1. Mo8Ga40C in R-3: r²SCAN formation energy relative to the convex hull 89 meV atom⁻¹, cohesive energy E_c 3.45 eV/atom, electronic density of states at the Fermi level N(E_F) 0.37 per eV per atom, bare Sommerfeld coefficient 42.1 mJ/(mol K²), mass per unit volume 7.05 g/cm³
2. Sc5FeCu4 in P4/mmm: r²SCAN formation energy relative to the convex hull 49 meV atom⁻¹, cohesive energy E_c 4.23 eV/atom, electronic density of states at the Fermi level N(E_F) 0.82 per eV per atom, bare Sommerfeld coefficient 19.2 mJ/(mol K²), mass per unit volume 5.25 g/cm³
3. Hf2Zr3TiN6 in C2/m: r²SCAN formation energy relative to the convex hull 57 meV atom⁻¹, cohesive energy E_c 7.17 eV/atom, electronic density of states at the Fermi level N(E_F) 0.34 per eV per atom, bare Sommerfeld coefficient 9.7 mJ/(mol K²), mass per unit volume 9.16 g/cm³, E_form (SOC) -1.904 eV/atom
4. Ru3Rh in P-6m2: r²SCAN formation energy relative to the convex hull 2 meV atom⁻¹, cohesive energy E_c 6.09 eV/atom, electronic density of states at the Fermi level N(E_F) 0.79 per eV per atom, bare Sommerfeld coefficient 7.48 mJ/(mol K²), mass per unit volume 12.44 g/cm³
5. Pd2B in Pnnm: r²SCAN formation energy relative to the convex hull 0.0 meV atom⁻¹, cohesive energy E_c 5.07 eV/atom, electronic density of states at the Fermi level N(E_F) 0.26 per eV per atom, bare Sommerfeld coefficient 1.83 mJ/(mol K²), mass per unit volume 9.76 g/cm³; vs experiment: density = 9.93 g/cm³ (orthorhombic, theoretical density from lattice)
6. Ba6Ag2Ga in Fmmm: r2SCAN+rVV10 formation energy relative to the convex hull 0.0 meV atom⁻¹, cohesive energy E_c 2.75 eV/atom, electronic density of states at the Fermi level N(E_F) 0.91 per eV per atom, bare Sommerfeld coefficient 19.26 mJ/(mol K²), mass per unit volume 4.78 g/cm³
7. Sc4Se2S in Cmmm: r²SCAN formation energy relative to the convex hull 96 meV atom⁻¹, cohesive energy E_c 5.03 eV/atom, electronic density of states at the Fermi level N(E_F) 0.47 per eV per atom, bare Sommerfeld coefficient 7.70 mJ/(mol K²), mass per unit volume 4.14 g/cm³
8. CeNi4Cd in F-43m: r²SCAN formation energy relative to the convex hull 0.0 meV atom⁻¹, cohesive energy E_c 4.25 eV/atom, electronic density of states at the Fermi level N(E_F) 0.36 per eV per atom, bare Sommerfeld coefficient 5.16 mJ/(mol K²), mass per unit volume 9.41 g/cm³
9. Ti2Te in Cmcm: r²SCAN formation energy relative to the convex hull 145 meV atom⁻¹, cohesive energy E_c 4.33 eV/atom, electronic density of states at the Fermi level N(E_F) 0.60 per eV per atom, bare Sommerfeld coefficient 4.26 mJ/(mol K²), mass per unit volume 6.78 g/cm³, E_form (SOC) -0.438 eV/atom
10. BaGaSi in P-6m2: r²SCAN formation energy relative to the convex hull 0.0 meV atom⁻¹, cohesive energy E_c 3.74 eV/atom, electronic density of states at the Fermi level N(E_F) 0.40 per eV per atom, bare Sommerfeld coefficient 2.82 mJ/(mol K²), mass per unit volume 4.87 g/cm³
11. NaAgCu2Se2 in P-3m1: r²SCAN formation energy relative to the convex hull 42 meV atom⁻¹, cohesive energy E_c 3.23 eV/atom, electronic density of states at the Fermi level N(E_F) 0.007 per eV per atom, bare Sommerfeld coefficient 0.102 mJ/(mol K²), mass per unit volume 6.11 g/cm³
12. YMn6AlGe5 in P-6m2: r²SCAN formation energy relative to the convex hull 49 meV atom⁻¹, cohesive energy E_c 3.87 eV/atom, electronic density of states at the Fermi level N(E_F) 0.48 per eV per atom, bare Sommerfeld coefficient 14.7 mJ/(mol K²), mass per unit volume 6.80 g/cm³
13. Ag5AuSe3 in P-1: r²SCAN formation energy relative to the convex hull 99 meV atom⁻¹, cohesive energy E_c 2.86 eV/atom, electronic density of states at the Fermi level N(E_F) 0.03 per eV per atom, bare Sommerfeld coefficient 0.72 mJ/(mol K²), mass per unit volume 8.27 g/cm³, E_form (SOC) -0.036 eV/atom
14. Ag5CuS3 in C2/m: r²SCAN formation energy relative to the convex hull 82 meV atom⁻¹, cohesive energy E_c 3.08 eV/atom, electronic density of states at the Fermi level N(E_F) 0.009 per eV per atom, bare Sommerfeld coefficient 0.18 mJ/(mol K²), mass per unit volume 6.48 g/cm³
15. Y4CuTe2Se in P2/m: r2SCAN+rVV10 formation energy relative to the convex hull 31 meV atom⁻¹, cohesive energy E_c 5.01 eV/atom, electronic density of states at the Fermi level N(E_F) 0.64 per eV per atom, bare Sommerfeld coefficient 12.16 mJ/(mol K²), mass per unit volume 5.94 g/cm³, E_form (SOC) -1.353 eV/atom
16. La3RhCu2In3 in P-62m: r²SCAN formation energy relative to the convex hull 42 meV atom⁻¹, cohesive energy E_c 4.13 eV/atom, electronic density of states at the Fermi level N(E_F) 0.81 per eV per atom, bare Sommerfeld coefficient 17.28 mJ/(mol K²), mass per unit volume 7.78 g/cm³
17. Ba2Sc2Ge2O in I4/mmm: r2SCAN+rVV10 formation energy relative to the convex hull 0.0 meV atom⁻¹, cohesive energy E_c 4.99 eV/atom, electronic density of states at the Fermi level N(E_F) 0.011 per eV per atom, bare Sommerfeld coefficient 0.21 mJ/(mol K²), mass per unit volume 5.10 g/cm³
18. TiCrCu4Al2 in P4/mmm: r²SCAN formation energy relative to the convex hull 61 meV atom⁻¹, cohesive energy E_c 4.07 eV/atom, electronic density of states at the Fermi level N(E_F) 0.33 per eV per atom, bare Sommerfeld coefficient 6.32 mJ/(mol K²), mass per unit volume 6.38 g/cm³
19. Sr6ZnAl2 in Immm: r²SCAN formation energy relative to the convex hull 81 meV atom⁻¹, cohesive energy E_c 2.24 eV/atom, electronic density of states at the Fermi level N(E_F) 0.65 per eV per atom, bare Sommerfeld coefficient 13.86 mJ/(mol K²), mass per unit volume 3.00 g/cm³
20. Ca3Ir4Sn4 in I-43m: r²SCAN formation energy relative to the convex hull 47 meV atom⁻¹, cohesive energy E_c 4.90 eV/atom, electronic density of states at the Fermi level N(E_F) 0.67 per eV per atom, bare Sommerfeld coefficient 17.4 mJ/(mol K²), mass per unit volume 8.83 g/cm³, E_form (SOC) -0.544 eV/atom
21. Pd14InBi in P4/mmm: r²SCAN formation energy relative to the convex hull 18 meV atom⁻¹, cohesive energy E_c 4.07 eV/atom, electronic density of states at the Fermi level N(E_F) 0.97 per eV per atom, bare Sommerfeld coefficient 36.8 mJ/(mol K²), mass per unit volume 11.98 g/cm³, E_form (SOC) -0.172 eV/atom
22. Nb3Se4S2 in P3m1: r2SCAN+rVV10 formation energy relative to the convex hull 26 meV atom⁻¹, cohesive energy E_c 5.20 eV/atom, electronic density of states at the Fermi level N(E_F) 0.37 per eV per atom, bare Sommerfeld coefficient 7.83 mJ/(mol K²), mass per unit volume 5.48 g/cm³
23. SrW8O24 in I-42m: r2SCAN+U formation energy relative to the convex hull 17 meV atom⁻¹, electronic density of states at the Fermi level N(E_F) 0.15 per eV per atom, bare Sommerfeld coefficient 11.9 mJ/(mol K²), mass per unit volume 7.19 g/cm³, DOS at E_F with SOC 0.14 per eV per atom
24. LaYRhAg in F-43m: r²SCAN formation energy relative to the convex hull 96 meV atom⁻¹, cohesive energy E_c 4.58 eV/atom, electronic density of states at the Fermi level N(E_F) 0.68 per eV per atom, bare Sommerfeld coefficient 6.44 mJ/(mol K²), mass per unit volume 7.75 g/cm³